{"compound": "orthorhombic GeSe", "method": "r2SCAN", "constant-volume temperature coefficient of the bandgap at 300 K [meV/K]": -0.19, "explicit (electron-phonon) part of the zero-point shift of Eg [meV]": -44, "electron-phonon renormalization of the band gap at 300 K (fixed lattice) [meV]": -81}
{"compound": "Ga1 O3 Sc1", "space_group": "C2/c", "method": "r2SCAN", "temperature coefficient of the band gap at 300 K [meV/K]": -0.82, "zero-point motion correction to the bandgap [meV]": -555, "ΔEg at 300 K relative to the static-lattice gap [meV]": -679, "change in band gap from 0 to 300 K [meV]": -124, "average high-frequency dielectric constant ε∞": 3.90}
{"compound": "ordered GaSb0.25As0.75", "space_group": "P-43m", "method": "r2SCAN", "lattice dilation term of the bandgap temperature coefficient at 300 K [meV/K]": -0.09, "band gap shift due to zero-point lattice expansion [meV]": -17, "ΔEg(300 K) from thermal expansion (incl. zero-point) [meV]": -30}